First-principles data

compound; space group; functional; result
SnPtS4; P2/c; r2SCAN meta-GGA; "unit-cell volume (Z = 4) 532.1 Å³; volume per atom 22.17 Å³"
Zr2NS; P4/mmm, no. 123; SevenNet-0 (machine-learned potential); "unit-cell volume 59.51 Å³; number of atoms in the cell 4"
In5AlP6; P3m1; GFN1-xTB (tight binding); cell volume V (Z = 1) 308.3 Å³
Au2In; P63/mmc, no. 194; GGA-PBEsol; volume of the conventional unit cell (6 atoms) 112.7 Å³
ordered Cs1.5Rb0.5PdSe2; Cm, no. 8; SevenNet-l3i5+D3(BJ) (machine-learned potential); "cell volume V 628.4 Å³; number of atoms in the cell 20"
WPd3; P63/mmc, no. 194; HSE06 hybrid DFT; unit cell volume (Z = 2) 117.9 Å³
Pt5SnP; P4/mmm, no. 123; r2SCAN meta-GGA; cell volume (7 atoms) 111.2 Å³
La3Rh4In7; C2/m; r2SCAN meta-GGA; conventional cell volume (28 atoms) 634.8 Å³
Cs2AgYCl6; Fm-3m, no. 225; PET-OMat-S (machine-learned potential); "cell volume 1277 Å³; number of atoms in the cell 40"
rock-salt BaS; Fm-3m; r2SCAN meta-GGA; unit cell volume (8 atoms) 267.4 Å³
SiSe2; P42/nmc, no. 137; r²SCAN+rVV10; "cell volume V 146.9 Å³; number of formula units Z 2"
PtAu2; R-3m, no. 166; r2SCAN meta-GGA; "unit cell volume (hexagonal axes) 300.4 Å³; number of atoms in the cell 18"
Ti5Si3; P63/mcm; AM05; volume of the conventional unit cell (16 atoms) 239.8 Å³
PbZnSeTe; R3m, no. 160; r²SCAN+rVV10; cell volume V (hexagonal axes, Z = 6) 786.8 Å³
PbZrTiSnO6; R3m, no. 160; r2SCAN meta-GGA; unit cell volume (hexagonal axes, 30 atoms) 408.6 Å³
ordered Hg0.2Cd0.8S0.2Te0.8; R3m, no. 160; MACE-MPA-0 (machine-learned potential); unit cell volume (hexagonal axes, 30 atoms) 1041 Å³
AgInAl5; P4/mmm, no. 123; GGA-PBEsol; unit-cell volume (7 atoms) 133.3 Å³
V2TiMoS8; Pmm2, no. 25; r²SCAN+D3(BJ); "unit cell volume 213.6 Å³; number of formula units Z 1"
B2 ZrRu; Pm-3m; GGA-PBEsol; "volume of the unit cell (2 atoms) 33.78 Å³; volume per atom 16.89 Å³"
AuHfTiO5; Pmmn, no. 59; r²SCAN+U; cell volume (Z = 2) 185.6 Å³
hexagonal ZrO; -; OFR2; "unit cell volume (6 atoms) 76.26 Å³; volume per atom 12.71 Å³"
Ta5Ge3; I4/mcm, no. 140; vdW-DF2; cell volume (Z = 4) 570.6 Å³
ordered Hf0.5Zr1.5SnN; P3m1, no. 156; MACE-MPA-0 (machine-learned potential); "cell volume V 138.0 Å³; number of atoms in the cell 8"
Sc2Tc2C3; C2/m, no. 12; r2SCAN meta-GGA; cell volume V (14 atoms) 176.8 Å³